Sc2Pd2In (space group P42/mnm) / DFT-r2SCAN / magnetization M: 0.00 μ_B/atom
NaTlWF6 (space group P-31c) / r²SCAN+U / magnetization M: 0.22 μ_B/atom
V9Mn2 (space group C2/m) / DFT-r2SCAN / magnetization M: 0.00 μ_B/atom
VRuIrGa (space group F-43m) / rSCAN / magnetization M: 0.25 μ_B/atom